HSE06 with spin–orbit coupling predicts that 2H-WS<sub>2</sub> has a ratio of electrical conductivity to relaxation time at 900 K without doping of 0.00086 ×10¹⁸ per Ω m s.
HSE06 with spin–orbit coupling gives TlAgS [Pnma] an a-axis electrical conductivity per relaxation time σ/τ of the undoped material at 600 K of 0.00015 ×10¹⁸ per Ω m s, an a-axis electrical conductivity per relaxation time σ/τ of the undoped material at 900 K of 0.0066 ×10¹⁸ per Ω m s, an intrinsic b-axis conductivity per unit relaxation time (σ<sub>b</sub>/τ) at T = 600 K of 0.00066 ×10¹⁸ per Ω m s, an intrinsic b-axis conductivity per unit relaxation time (σ<sub>b</sub>/τ) at T = 900 K of 0.028 ×10¹⁸ per Ω m s, an intrinsic c-axis conductivity per unit relaxation time (σ<sub>c</sub>/τ) at T = 600 K of 0.00040 ×10¹⁸ per Ω m s and an intrinsic c-axis conductivity per unit relaxation time (σ<sub>c</sub>/τ) at T = 900 K of 0.016 ×10¹⁸ per Ω m s.
r2SCAN with spin–orbit coupling predicts that LiYbBi [Pnma] (remark: The undoped crystal's own electrons and holes change the coefficient by 10 μV/K or more up to 10²¹ per cm³ at 300 K, up to 10²¹ at 600 K and up to 10²¹ at 900 K, and the second set's often at heavier doping and lower temperature too. Those values, of which some even have their sign reversed, hang on the overlap, and on giving electrons and holes the same relaxation time. r2SCAN can close a real gap; The holes are so heavy that they may hop rather than move in bands, which the calculation assumes) has an a-axis electrical conductivity per relaxation time σ/τ of the undoped material at 300 K of 20 ×10¹⁸ per Ω m s, an a-axis electrical conductivity per relaxation time σ/τ of the undoped material at 600 K of 34 ×10¹⁸ per Ω m s, an a-axis electrical conductivity per relaxation time σ/τ of the undoped material at 900 K of 48 ×10¹⁸ per Ω m s, an intrinsic b-axis conductivity per unit relaxation time (σ<sub>b</sub>/τ) at T = 300 K of 41 ×10¹⁸ per Ω m s, an intrinsic b-axis conductivity per unit relaxation time (σ<sub>b</sub>/τ) at T = 600 K of 87 ×10¹⁸ per Ω m s and an intrinsic b-axis conductivity per unit relaxation time (σ<sub>b</sub>/τ) at T = 900 K of 120 ×10¹⁸ per Ω m s.
HSE06 with spin–orbit coupling gives Zn2SiTe4 [I-42m] an a-axis electrical conductivity per relaxation time σ/τ of the undoped material at 900 K of 0.00017 ×10¹⁸ per Ω m s and an intrinsic c-axis conductivity per unit relaxation time (σ<sub>c</sub>/τ) at T = 900 K of 0.00016 ×10¹⁸ per Ω m s.
r2SCAN with spin–orbit coupling gives Nb2FePtSn2 [I-42d] (remark: The undoped crystal's own electrons and holes change the coefficient by 10 μV/K or more up to 10¹⁸ per cm³ at 600 K and up to 10¹⁹ at 900 K, and the second set's often at heavier doping and lower temperature too. Those values, of which some even have their sign reversed, hang on the gap, and on giving electrons and holes the same relaxation time. HSE06 gives these bands a gap of 1.08 eV) an a-axis electrical conductivity per relaxation time σ/τ of the undoped material at 600 K of 0.022 ×10¹⁸ per Ω m s, an a-axis electrical conductivity per relaxation time σ/τ of the undoped material at 900 K of 0.34 ×10¹⁸ per Ω m s, an intrinsic c-axis conductivity per unit relaxation time (σ<sub>c</sub>/τ) at T = 600 K of 0.017 ×10¹⁸ per Ω m s and an intrinsic c-axis conductivity per unit relaxation time (σ<sub>c</sub>/τ) at T = 900 K of 0.24 ×10¹⁸ per Ω m s.
r2SCAN with spin–orbit coupling gives P [P-3m1] (remark: The undoped crystal's own electrons and holes change the coefficient by 10 μV/K or more up to 10¹⁹ per cm³ at 600 K and up to 10²⁰ at 900 K, and the second set's often at heavier doping and lower temperature too. Those values, of which some even have their sign reversed, hang on the gap, and on giving electrons and holes the same relaxation time. r2SCAN usually makes a gap too narrow. HSE06 gives these bands a gap of 0.81 eV) a ratio of electrical conductivity to relaxation time at 300 K without doping of 0.0078 ×10¹⁸ per Ω m s, a ratio of electrical conductivity to relaxation time at 600 K without doping of 0.60 ×10¹⁸ per Ω m s and a ratio of electrical conductivity to relaxation time at 900 K without doping of 3.2 ×10¹⁸ per Ω m s.
HSE06 with spin–orbit coupling gives Nb<sub>3</sub>S<sub>5</sub> [P1] a conductivity-to-relaxation-time ratio (undoped, most conductive direction, 300 K) of 4.5 ×10¹⁸ per Ω m s, a conductivity-to-relaxation-time ratio (undoped, most conductive direction, 600 K) of 9.1 ×10¹⁸ per Ω m s, a conductivity-to-relaxation-time ratio (undoped, most conductive direction, 900 K) of 15 ×10¹⁸ per Ω m s, an intrinsic conductivity per relaxation time σ/τ at 300 K along the second most conductive axis of 3.3 ×10¹⁸ per Ω m s, an intrinsic conductivity per relaxation time σ/τ at 600 K along the second most conductive axis of 6.5 ×10¹⁸ per Ω m s and an intrinsic conductivity per relaxation time σ/τ at 900 K along the second most conductive axis of 9.8 ×10¹⁸ per Ω m s.
r2SCAN with spin–orbit coupling gives TeSe [P1] (remark: The undoped crystal's own electrons and holes change the coefficient by 10 μV/K or more up to 10¹⁸ per cm³ at 600 K and up to 10¹⁹ at 900 K, and the second set's often at heavier doping and lower temperature too. Those values hang on the gap, and on giving electrons and holes the same relaxation time. r2SCAN usually makes a gap too narrow. HSE06 gives these bands a gap of 0.86 eV) a conductivity-to-relaxation-time ratio (undoped, most conductive direction, 300 K) of 7.4e-05 ×10¹⁸ per Ω m s, a conductivity-to-relaxation-time ratio (undoped, most conductive direction, 600 K) of 0.045 ×10¹⁸ per Ω m s, a conductivity-to-relaxation-time ratio (undoped, most conductive direction, 900 K) of 0.57 ×10¹⁸ per Ω m s, an intrinsic conductivity per relaxation time σ/τ at 300 K along the second most conductive axis of 4.1e-05 ×10¹⁸ per Ω m s, an intrinsic conductivity per relaxation time σ/τ at 600 K along the second most conductive axis of 0.024 ×10¹⁸ per Ω m s and an intrinsic conductivity per relaxation time σ/τ at 900 K along the second most conductive axis of 0.29 ×10¹⁸ per Ω m s.